Calculations on Cs6KO2I in No. 225 with DFT (r2SCAN) yield a unit cell volume of 1780 Å³ and a number of formula units Z of 4.
Calculations on ZnGaON in No. 156 with DFT (r2SCAN) yield a unit cell volume of 46.24 Å³ and a number of formula units Z of 1.
With HSE12s, we obtain for moganite (SiO2) in C2/c a unit cell volume (Z = 12) of 479.0 Å³ and a volume per atom of 13.31 Å³.
With PET-OMAD-S (machine-learned potential), we obtain for MgO in No. 225 a unit cell volume of 75.06 Å³ and a number of formula units Z of 4.
With DFT (r2SCAN), we obtain for NaScSe2 in No. 166 a unit cell volume (hexagonal axes, Z = 3) of 274.7 Å³ and a volume per atom of 22.89 Å³.
With CHGNet 0.3.0 (machine-learned potential), we obtain for ZnHg3S4 in P-43m a unit cell volume of 202.6 Å³ and a number of formula units Z of 1.
Calculations on Fe2Si3 in No. 116 with DFT-PBEsol yield a unit cell volume of 233.1 Å³, a number of formula units Z of 4 and a volume per atom of 11.65 Å³.
With r2SCAN+rVV10, we obtain for Al3IrS6 in Cc a unit cell volume (40 atoms) of 721.2 Å³ and a volume per atom of 18.03 Å³.
With DFT-PBEsol, we obtain for GeSc2S4 in No. 22 (remark: doubtful: it relaxed to a cell whose proportions differ from the given one's by over 8%) a unit cell volume (28 atoms) of 557.9 Å³.
With CHGNet 0.3.0 (machine-learned potential), we obtain for Cd3Hg2Zn2Te7 in No. 160 a unit cell volume (hexagonal axes) of 1447 Å³ and a number of atoms in the cell of 42.
With DFT (r2SCAN), we obtain for Na2AuAs in No. 63 a unit cell volume of 361.8 Å³ and a number of atoms in the cell of 16.
Calculations on Ca12Sn2SiGeO4 in No. 25 with DFT-PBEsol yield a unit cell volume of 423.0 Å³ and a number of formula units Z of 1.
Calculations on AcMnGe in No. 194 with DFT (r2SCAN) yield a unit cell volume of 155.9 Å³, a number of formula units Z of 2 and a volume per atom of 25.98 Å³.
Calculations on Cd3MgSe4 in No. 160 with HSE12s yield a unit cell volume (hexagonal axes, 24 atoms) of 678.0 Å³.
Calculations on Be2HF3 in C2 with hybrid DFT (HSE06) yield a unit cell volume of 146.6 Å³ and a number of formula units Z of 2.
With DFT (r2SCAN), we obtain for V2Al2C in R-3m a unit cell volume (hexagonal axes, 15 atoms) of 191.7 Å³.